Computed values

compound  symmetry  theory  result
Mg2GeSiN4  Pc  DFT-HSE06  volume of the conventional unit cell 178.1 Å³; number of atoms in the cell 16; volume per atom 11.13 Å³
NaCl-type cerium(III) nitride  -  LAK  volume of the conventional unit cell (8 atoms) 139.4 Å³
pyrochlore silver tantalate  -  r2SCAN+D3(BJ)  volume of the conventional unit cell 1120 Å³; number of atoms in the cell 80; volume per atom 14.00 Å³
cubic MoW  Fd-3m  DFT-PBEsol  volume of the conventional unit cell 248.2 Å³; number of formula units Z 8